Computed values

formula; symmetry; method; result
TiPd₄Cu; C2/m, monoclinic; r²SCAN; resistivity times mean free path along worst axis 20.0 ×10⁻¹⁶ Ω m²
Ba2Bi3Sb2; C2/m; r2SCAN+rVV10; resistivity times mean free path along worst axis 66.8 ×10⁻¹⁶ Ω m²
Sc₅Pt₉Si₇; P6̄, hexagonal; r²SCAN; resistivity times mean free path along worst axis 103 ×10⁻¹⁶ Ω m²
CsHgTe₂; Cccm, orthorhombic; r2SCAN+rVV10; resistivity times mean free path along worst axis 119 ×10⁻¹⁶ Ω m²
LaSc₂Zn₃; P4/mmm, tetragonal; r²SCAN; "resistivity times mean free path along worst axis 30.2 ×10⁻¹⁶ Ω m²; spin polarisation of current -19 %"
Ti₂PdCu₃Al₂; P4̄m2, tetragonal; r²SCAN; resistivity times mean free path along worst axis 21.1 ×10⁻¹⁶ Ω m²
Ca₅MgPd₆; Immm, orthorhombic; r²SCAN; resistivity times mean free path along worst axis 18.1 ×10⁻¹⁶ Ω m²
Ca3Ir2B; C2/c; r²SCAN; resistivity times mean free path along worst axis 46.8 ×10⁻¹⁶ Ω m²
DyZrSb; I4/mmm, tetragonal; r2SCAN+rVV10; resistivity times mean free path along worst axis 30.2 ×10⁻¹⁶ Ω m²
sodium (Na); P6₃/mmc, hexagonal; r²SCAN; resistivity times mean free path along worst axis 15.2 ×10⁻¹⁶ Ω m²
CaPdPtIn₅; Imm2, orthorhombic; r²SCAN; resistivity times mean free path along worst axis 22.6 ×10⁻¹⁶ Ω m²
MnAsS; P2₁/c, monoclinic; r²SCAN; resistivity times mean free path along worst axis 71.3 ×10⁻¹⁶ Ω m²
NbRhPd₂; P4/mmm, tetragonal; r²SCAN; resistivity times mean free path along worst axis 31.1 ×10⁻¹⁶ Ω m²
Ta8Mn; I4/mmm; r²SCAN; "resistivity times mean free path along worst axis 10.4 ×10⁻¹⁶ Ω m²; spin polarisation of current -22 %"
Au₄SnSb; P1, triclinic; r²SCAN; resistivity times mean free path along worst axis 16.3 ×10⁻¹⁶ Ω m²
Ti₆C₂O; P4₂/mnm, tetragonal; r²SCAN; resistivity times mean free path along worst axis 19.8 ×10⁻¹⁶ Ω m²
Ti3Pd4Al2; C2/m; r²SCAN; resistivity times mean free path along worst axis 35.8 ×10⁻¹⁶ Ω m²
MnCo₄Ge₆; I4̄2m, tetragonal; r²SCAN; "resistivity times mean free path along worst axis 43.9 ×10⁻¹⁶ Ω m²; spin polarisation of current 4 %"
Ba₂Pt₃Zn; Pmm2, orthorhombic; r²SCAN; resistivity times mean free path along worst axis 50.8 ×10⁻¹⁶ Ω m²
RuIBr₂; Amm2, orthorhombic; r2SCAN+rVV10; resistivity times mean free path along worst axis 187 ×10⁻¹⁶ Ω m²
ScIr₅Ga₄; P4/mmm, tetragonal; r²SCAN; resistivity times mean free path along worst axis 19.5 ×10⁻¹⁶ Ω m²
La₅YN₅; C2/m, monoclinic; r²SCAN; resistivity times mean free path along worst axis 29.5 ×10⁻¹⁶ Ω m²
Sn₆As₂TeS₃; C2/m, monoclinic; r2SCAN+rVV10; resistivity times mean free path along worst axis 37.8 ×10⁻¹⁶ Ω m²
Mn₂VTe₄; C2/m, monoclinic; r²SCAN; "resistivity times mean free path along worst axis 59.6 ×10⁻¹⁶ Ω m²; spin polarisation of current 93 %"
potassium vanadium antimonide (KV₃Sb₅); P6/mmm, hexagonal; r2SCAN+rVV10; "resistivity times mean free path along worst axis 282 ×10⁻¹⁶ Ω m²; spin polarisation of current 7 %"
Fe₃Zn₂₂; C2/m, monoclinic; r²SCAN; "resistivity times mean free path along worst axis 24.9 ×10⁻¹⁶ Ω m²; spin polarisation of current 73 %"
Ti₂Ni₂Ir₂ZnAl; P4̄m2, tetragonal; r²SCAN; resistivity times mean free path along worst axis 64.2 ×10⁻¹⁶ Ω m²
LaScAu₄Zn₂; R3̄m, rhombohedral; r²SCAN; resistivity times mean free path along worst axis 24.8 ×10⁻¹⁶ Ω m²
Sc4CoRu2In; R-3m; r²SCAN; resistivity times mean free path along worst axis 35.3 ×10⁻¹⁶ Ω m²
Sb2Se; Cmm2; r2SCAN+rVV10; resistivity times mean free path along worst axis 29.9 ×10⁻¹⁶ Ω m²
Pd₅PtGa₂; Pbam, orthorhombic; r²SCAN; resistivity times mean free path along worst axis 11.4 ×10⁻¹⁶ Ω m²
ScMoAl₂; Immm, orthorhombic; r²SCAN; resistivity times mean free path along worst axis 23.2 ×10⁻¹⁶ Ω m²